DFT results

* CaPd3Sn2 in C2/m: r2SCAN meta-GGA number of 4d electrons per palladium atom in filled states 9.4, occupied Pd 4d band center relative to the Fermi level -3.12 eV, number of 5s electrons per tin atom in filled states 1.5, occupied Sn 5s band center relative to the Fermi level -7.66 eV, number of 5p electrons per tin atom in filled states 2.9, occupied Sn 5p band center relative to the Fermi level -2.95 eV
* Cu2TeBr in P4mm: r²SCAN+rVV10 number of 4p electrons per bromine atom in filled states 5.5, occupied Br 4p band center relative to the Fermi level -4.35 eV